Formula & Space group & Method & Result \\
\hline
Ir4 Mn1 W3 & I4/mmm & r²SCAN & sizes of spin moments (with spin-orbit coupling, Mn) 3.22 μB \\
PdSe2S2 & P-1 & r²SCAN & nearest neighbours (S–S) 1.99 Å; nearest neighbours (Se–Se) 2.33 Å; nearest neighbours (Pd–S) 2.39 Å \\